Formula; Space group; Theory; Result
ordered BCl₁.₅I₁.₅; P6̄; r2SCAN+D3(BJ); "unit cell volume 280.3 Å³; number of atoms in the cell 8"
MgZrRh; P4/nmm; r2SCAN; "volume of the unit cell 109.2 Å³; number of formula units Z 2; volume per atom 18.19 Å³"
Dy₂MgSi₂; P4/mbm; r2SCAN; cell volume (Z = 2) 215.3 Å³
ordered Sn₂.₅Si₁.₅C; Imm2; vdW-DF2; "volume of the conventional unit cell 515.0 Å³; number of atoms in the cell 20; volume per atom 25.75 Å³"
Hf₃C₂; P3̄m1; r2SCAN+SOC; "unit-cell volume 74.13 Å³; number of formula units Z 1"
wolframite-type MgMoO4; P2/c; HSE06; "cell volume V 130.1 Å³; number of formula units Z 2; volume per atom 10.84 Å³"
CaLaPt; Cmcm; HSE06; "cell volume 380.5 Å³; number of formula units Z 4"
GdTa3O9; P21/m; r2SCAN+rVV10; "cell volume 323.2 Å³; number of formula units Z 2"
AgGa₁₅As₁₅I; P3m1; r2SCANh; "unit-cell volume 747.8 Å³; number of atoms in the cell 32"
Sr2CdZnO2S2; P3m1; r2SCAN; cell volume (8 atoms) 163.0 Å³
Sr2ScAlO6; Fm-3m; LDA; "unit-cell volume (40 atoms) 467.9 Å³; volume per atom 11.70 Å³"
NaAlGe; P4/nmm; vdW-DF2; conventional cell volume (6 atoms) 136.7 Å³
TiMnCu; P4/nmm; r2SCAN; "cell volume (Z = 2) 86.10 Å³; volume per atom 14.35 Å³"
FeSi-type RuSi; -; PBEsol; "volume of the unit cell (Z = 4) 103.2 Å³; volume per atom 12.90 Å³"
SrLiP; P6̄m2; optB86b-vdW; "conventional cell volume (3 atoms) 66.65 Å³; volume per atom 22.22 Å³"
Cd₂SSe; R3̄m; PBE+D3(BJ); "unit-cell volume (hexagonal axes) 253.9 Å³; number of formula units Z 3"